We ran r²SCAN on hexagonal In1 Mo3 Se3 (P6_3/m) and found that its light transmittance τv of a 10 nm layer is 22 %, its width of the photon-energy range with hyperbolic dispersion is 0.35 eV and its mean imaginary dielectric constant ε₂ due to interband transitions at wavelengths of 800 to 2500 nm is 0.98. When amorphous Si52La35Al13 oxide is calculated with r2SCAN+rVV10 (remark: a learned potential made the glass), the density is 4.11 g/cm³. When GaAlBi (P21/m) is calculated with r²SCAN, the electronic density of states at the Fermi level N(EF) is 0.35 per eV per atom. When monoclinic K2 Li2 Np1 O4 (C2/m) is calculated with r²SCAN, the E_above_hull is 26 meV per atom, the cohesive energy of the solid is 4.68 eV/atom, the density is 5.06 g/cm³ and the ΔEf with SOC is -2.390 eV/atom. We ran r2SCAN+rVV10 on monoclinic Fr5 I6 Na1 (C2/m) and found that its principal component of the electric field gradient at the sodium site is 0.191 ×10²¹ V/m², its EFG asymmetry parameter η at the Na site is 0.05, its magnitude of the Na quadrupole coupling constant is 0.481 MHz and its highest Na NQR frequency is 0.241 MHz. We ran r²SCAN on tetragonal N3 Rb1 (I4/mcm) (in the KN3 lattice) and found that its static k value is 4. We ran r2SCAN+rVV10 on the (010) surface of Sc6AsS5 (C2/m) (5.5 Å film) and found that its calculated energy band gap is 0.0 eV. When tetragonal Ir1 Pd3 Ti4 (P4/mmm) is calculated with r²SCAN, the log-log slope of magnetic moment versus volume is 0.96 and the bulk modulus B is 179 GPa. When triclinic O10 Te2 V2 Zn1 (P-1) is calculated with r²SCAN, the specific heat cv at 298 K is 0.480 J g⁻¹ K⁻¹. We ran LDA on orthorhombic Ga5 In1 N6 (Pmm2) (remark: doubtful: it includes the strain energy of another functional's geometry) and found that its E_form is -0.6 eV/atom. When N on Se's site in Cu2MoSe4 (P-42m) is calculated with r2SCAN+rVV10 with HSE06 band edges, the (1-/0) charge transition level above the VBM is 0.61 eV and the (1-/0) charge transition level below the CBM is 0.75 eV. We ran HSE06 on monoclinic Ag1 O8 Pd4 (C2/m) and found that its magnitude of the largest Pd magnetic moment within atomic spheres is 0.55 μ_B and its magnitude of the largest O magnetic moment within atomic spheres is 0.17 μ_B.